With DFT (r2SCAN), we obtain for Sc2CoVO6 (R3, rhombohedral) a largest spin moment on one atom of 2.541 μB.

Calculations on PdNiF6 (R-3, rhombohedral) ([0001], [11-20] shear strain component = +1.5%) with DFT (r2SCAN) yield a largest spin moment on one atom of 1.702 μB, an energy relative to the unstrained cell of 0.488 meV/atom and a shear stress of 0.896 GPa.

Calculations on CaLa2RuO6 (P21/c, monoclinic) with optB88-vdW yield a largest spin moment on one atom of 1.375 μB.

Calculations on KGdTe4 (P4/nbm, tetragonal) with PBEsol+SOC yield a largest spin moment on one atom of 6.708 μB and a largest orbital moment on one atom, in size of 0.122 μB.

With DFT (r2SCAN), we obtain for Mg6Cd15SbTe20 (Cm) (remark: doubtful: the moment doesn't fit the electron count, so bands are partly filled on this k-mesh) a largest spin moment on one atom of 0.123 μB.

Measurements on NiTiO3 (R-3) find an ordered moment of 2.3 μB (for Ni, neutron diffraction). With mTASK, we obtain for ilmenite NiTiO3 (R-3, rhombohedral) (remark: not the ground state) a largest spin moment on one atom of 1.730 μB.